Calculated properties

When Rb3Cr7O12 (space group No. 12) is calculated with r2SCAN, the unit-cell volume (Z = 2) is 522.3 Å³ and the volume per atom is 11.87 Å³.
When CaY4Se7 (space group Cm) is calculated with PET-OMat-S (machine-learned potential), the cell volume V (24 atoms) is 636.0 Å³.
When ordered Mg0.75Zn0.25Te (space group No. 215) is calculated with TM, the cell volume V is 254.4 Å³, the number of atoms in the cell is 8 and the volume per atom is 31.80 Å³.
We ran non-SCC DFTB (tight binding) on fluorite-type silicon(IV) oxide (space group No. 225) and found that its unit cell volume is 89.60 Å³, its number of formula units Z is 4 and its volume per atom is 7.467 Å³.
When SrTaO2N (strontium tantalum oxynitride) (space group No. 46) is calculated with r2SCAN, the unit-cell volume is 261.8 Å³ and the number of formula units Z is 4.
When SrNpIrO6 (space group P-31c) is calculated with r2SCAN, the cell volume V (18 atoms) is 269.8 Å³ and the volume per atom is 14.99 Å³.
We ran r2SCAN on Nb4GaS8 (space group No. 216) and found that its unit cell volume (52 atoms) is 1008 Å³.
When K2BaAl3Si3 (space group No. 193) is calculated with r2SCAN, the unit cell volume is 502.7 Å³ and the number of atoms in the cell is 18.
When ordered Zr1.5Ti1.5Sn (space group No. 187) is calculated with r²SCAN-L, the unit cell volume (8 atoms) is 162.0 Å³ and the volume per atom is 20.25 Å³.
When Ca3Ga4 (space group No. 71) is calculated with r2SCAN, the conventional cell volume (14 atoms) is 346.4 Å³.
We ran r2SCAN on Y6Al2O (space group Fm-3m) and found that its volume of the unit cell is 876.2 Å³ and its number of formula units Z is 4.
We ran r2SCAN on Cs4CdPb3Br12 (space group No. 229) and found that its unit cell volume is 1593 Å³ and its number of atoms in the cell is 40.
We ran r²SCAN+rVV10 on Cs2VSe2S (space group No. 12) and found that its unit cell volume (24 atoms) is 848.4 Å³ and its volume per atom is 35.35 Å³.
When K2Fe7O10 (space group P1) is calculated with r²SCAN+U, the unit cell volume (Z = 1) is 265.2 Å³ and the volume per atom is 13.96 Å³.
We ran r2SCAN on roquesite (copper indium disulfide) and found that its conventional cell volume (Z = 4) is 340.0 Å³ and its volume per atom is 21.25 Å³.
When MnRh5Co2 (space group No. 139) is calculated with PBEsol, the conventional cell volume is 201.0 Å³ and the number of atoms in the cell is 16.